First-principles data

barium tin niobium oxide (Ba$_2$SnNbO$_6$) in Fm$\bar{3}$m, No. 225; r2SCAN; unit cell volume (Z = 4): 566.4 Å³
RaYbCuS3 in Cmcm; r2SCAN; unit cell volume (24 atoms): 568.8 Å³; volume per atom: 23.70 Å³
Nb$_2$PTe$_2$ in R$\bar{3}$m, No. 166; r2SCAN+rVV10; unit cell volume (hexagonal axes, Z = 3): 347.6 Å³
As$_3$Cl$_3$S$_2$Se in R3, No. 146; rVV10; unit cell volume (hexagonal axes): 637.6 Å³; number of formula units Z: 3
ZrRuAl2 in F-43m; vdW-DF3-opt1; unit cell volume: 252.3 Å³; number of formula units Z: 4; volume per atom: 15.77 Å³
SnTiO4 in Pmmm; rigid-ion Morse (force field); unit cell volume: 134.8 Å³; number of formula units Z: 2; volume per atom: 11.23 Å³
rubidium potassium sodium phosphide (RbKNaP) in P6$_3$mc, No. 186; HSE06; unit cell volume (8 atoms): 259.8 Å³
DyFe2Al10 in Cmcm; r2SCAN; unit cell volume (Z = 4): 794.6 Å³